{"formula": "C15 NbCr2", "xc": "HSE12s", "volume of the conventional unit cell (Z = 8) [Å³]": 321.4}
{"formula": "Sc3Ru2Ir", "sg": "P-3m1, #164", "xc": "r2SCAN", "unit cell volume [Å³]": 196.0, "number of formula units Z": 2, "volume per atom [Å³]": 16.33}
{"formula": "PbSrZr2O6", "sg": "P4/mmm", "xc": "r2SCAN", "unit-cell volume [Å³]": 143.5, "number of atoms in the cell": 10}
{"formula": "CeNi2Si2", "sg": "I4/mmm, #139", "xc": "r2SCAN", "volume of the unit cell [Å³]": 153.6, "number of atoms in the cell": 10}
{"formula": "TiSnWSe6", "sg": "Cm, #8", "xc": "PBE+D3(BJ)", "conventional cell volume [Å³]": 394.4, "number of atoms in the cell": 18}
{"formula": "TlBiO3", "sg": "R3c, #161", "xc": "HSE06", "unit-cell volume (hexagonal axes, 30 atoms) [Å³]": 471.6, "volume per atom [Å³]": 15.72}
{"formula": "In2Ga2As3Sb", "sg": "P3m1", "xc": "PET-OMat-S (machine-learned potential)", "cell volume V (8 atoms) [Å³]": 227.1}
{"formula": "VPO5", "sg": "P-1, #2", "xc": "r2SCAN", "volume of the conventional unit cell [Å³]": 352.8, "number of formula units Z": 4, "volume per atom [Å³]": 12.60}
{"formula": "rock-salt HfC", "sg": "Fm-3m", "xc": "PBE", "volume of the unit cell (8 atoms) [Å³]": 98.60, "volume per atom [Å³]": 12.33}
{"formula": "Ni2CuSn", "sg": "Fm-3m, #225", "xc": "PBE", "cell volume V (Z = 4) [Å³]": 215.0, "volume per atom [Å³]": 13.44}
{"formula": "AgInSn2", "sg": "P4/mmm, #123", "xc": "HSE06", "conventional cell volume (Z = 1) [Å³]": 98.75}
{"formula": "BiSbSTe2", "sg": "R3m", "xc": "PBE+D3(BJ)", "cell volume (hexagonal axes) [Å³]": 442.1, "number of formula units Z": 3}